DFT results

| Compound | Symmetry | System | Functional | Remark | Result |
|---|---|---|---|---|---|
| Zr2O(PO4)2 | Cmce | - | r²SCAN | - | fixed-lattice dE_CBM/dT at 300 K -0.09 meV/K; zero-point renormalization of the conduction band minimum at fixed lattice parameters -296 meV; conduction band edge shift at 300 K (fixed lattice) -301 meV |
| FeSn2F6 | P-1 | - | r2SCAN+U+rVV10 and HSE06 | - | ion-clamped dielectric constant 3.08; ionic dielectric constant 24.2; refractive index n 1.76; linear birefringence 0.113; sub-bandgap reflectance 0.075; electronic polarizability volume 12.8 Å³ per formula unit |
| VRhAl2 | P4/mmm | - | r²SCAN | - | plasma frequency 2.65 eV; r.m.s. Fermi speed 2.34 ×10⁵ m/s; interconnect figure of merit ρλ 19.9 ×10⁻¹⁶ Ω m²; minimum unscreened plasma frequency 2.57 eV; plasma frequency along the direction where it is highest 2.69 eV; figure of merit ρλ along the optimal transport axis 17.3 ×10⁻¹⁶ Ω m² |
| CuAl3P2Se2 | P-4m2 | Tb on Cu's site, in the growth that favours it most | r2SCAN with HSE06 band edges | further charges may be stable | formation energy E_f of the defect with charge +2 for a Fermi level at the top of the valence band 0.85 eV |
| orthorhombic O4Y2Zn | No. 63 | - | r²SCAN | - | crystallographic density Dx 5.503 g/cm3; mean nearest-neighbour (NN) spacing 2.174 Å; a 3.226 Å; b-axis length 10.66 Å; lattice constant c 10.78 Å; ⟨d⟩ from the Zn site to its 2 NNs 2.026 Å |
| cubic Ba4P4Ti | No. 218 | - | the study of doping limits (r2SCAN+rVV10, against HSE06's band edges) | - | CBM energy minus n-type Fermi-level pinning energy -0.08 eV; p-type Fermi level limit above Ev 0.19 eV |
| cubic CuGaMgPd | No. 216 | - | r²SCAN | - | Pd 4d electron count per atom (filled states) 9.5; barycentre of the filled part of the Pd 4d band referenced to the Fermi energy -3.59 eV; Cu 3d electron count per atom (filled states) 9.8; barycentre of the filled part of the Cu 3d band referenced to the Fermi energy -3.34 eV; Ga 4s electron count per atom (filled states) 1.3; barycentre of the filled part of the Ga 4s band referenced to the Fermi energy -7.10 eV |
| trigonal Ag2Mg3P4Zn2 | No. 164 | - | r²SCAN | - | shortest Ag–P distance 2.40 Å; shortest Zn–P distance 2.48 Å; shortest Mg–Ag distance 2.84 Å; shortest Mg–P distance 2.86 Å |